Calculated properties

In3 Rh7 (No. 11) by r²SCAN -> unit cell volume (Z = 2) 309.6 Å³
ordered In0.8Al0.2P0.6Sb0.4 (No. 8) by PET-OMat-S+D3(BJ) (machine-learned potential) -> unit cell volume (20 atoms) 552.5 Å³, volume per atom 27.63 Å³
Ba1 C2 Mg1 O6 (No. 166) by PBEsol+D3(BJ) -> unit cell volume (hexagonal axes) 355.7 Å³, number of atoms in the cell 30
K2 Nb1 O6 Ru1 (No. 225) by HSE -> unit cell volume 482.4 Å³, number of atoms in the cell 40, volume per atom 12.06 Å³
cubic AlV2O4 by r²SCAN -> unit cell volume (Z = 8) 560.6 Å³
Ba3 Ca1 Te4 (No. 65) by GGA-PBEsol -> unit cell volume 627.4 Å³, number of formula units Z 2, volume per atom 39.21 Å³
Ga6Al4As5P3Sb2 (C2) by GFN1-xTB (tight binding) -> unit cell volume 939.6 Å³, number of formula units Z 2
ordered Zn0.5Cd0.5Te (No. 115) by PET-OMAD-S (machine-learned potential) -> unit cell volume (4 atoms) 124.0 Å³
Al1 Cs1 Te3 (No. 14) by r2SCAN+rVV10 -> unit cell volume (20 atoms) 786.0 Å³, volume per atom 39.30 Å³
In2Al2N3P (Pmm2) by GGA-PBEsol -> unit cell volume 118.7 Å³, number of formula units Z 1, volume per atom 14.84 Å³
Al3 In1 Se4 (No. 186) by r2SCAN+D3(BJ) -> unit cell volume 414.6 Å³, number of formula units Z 2, volume per atom 25.92 Å³
Cs1 Li2 P1 (No. 59) by DFT-LDA -> unit cell volume 186.1 Å³, number of formula units Z 2
As2 Be1 Li1 Lu1 (No. 156) by r²SCAN -> unit cell volume (5 atoms) 89.40 Å³
C2 Ge2 Si3 Zr1 (No. 160) by PET-OMAD-S (machine-learned potential) -> unit cell volume (hexagonal axes) 356.6 Å³, number of atoms in the cell 24
TaRuAgNi (Pmmm) by BEEF-vdW -> unit cell volume (4 atoms) 59.78 Å³
N2 V3 (No. 167) by r²SCAN -> unit cell volume (hexagonal axes, Z = 6) 291.6 Å³
Ag1 Au1 Ca2 Sb2 (No. 6) by r2SCAN+rVV10 -> unit cell volume (Z = 4) 613.4 Å³
C1 N1 Si1 Zr1 (No. 160) by r2SCAN+rVV10 -> unit cell volume (hexagonal axes, 12 atoms) 122.3 Å³
Si2 Ti1 W1 (No. 31) by r²SCAN -> unit cell volume 115.5 Å³, number of formula units Z 2
F11 Na1 Sr1 V2 (No. 87) by PBE+U -> unit cell volume 707.4 Å³, number of atoms in the cell 60
Cu3 Li4 Mn3 O16 Sn2 (No. 8) by r2SCAN+U -> unit cell volume 562.2 Å³, number of atoms in the cell 56
Ba4 Hf3 O10 S2 Zr1 (No. 99) by MACE-MPA-0 (machine-learned potential) -> unit cell volume 335.8 Å³, number of formula units Z 1
B2 ScAl (No. 221) by r²SCAN -> unit cell volume (2 atoms) 38.34 Å³, volume per atom 19.17 Å³
laurite (RuS2) by DFT-LDA -> unit cell volume (Z = 4) 173.0 Å³